Task: estimate the Boltzmann equation in r²SCAN+U result for copper chromium oxide (CuCrO$_{2}$) in #166 (temperature: 300).
Answer: r2SCAN+U BTE mode-averaged phonon linewidth normalized by frequency at 300 K 0.93 % and κ$_{C}$/(κ$_{P}$ + κ$_{C}$) at T = 300 K (r2SCAN+U phonon BTE) 0.22 %